Calculated properties

H_i in O16Sn7Ti in Immm, No. 71 (in the growth regime where the defect forms most readily) was studied in r2SCAN with HSE06 band edges (remark: further charges may be stable), where its formation energy with the Fermi level at midgap equals -0.33 eV.
Sn on In's site in InNbO4 in P2/c (in the growth that favours it most) was studied in r2SCAN with HSE06 band edges, where its formation energy with the Fermi level at midgap equals -0.98 eV.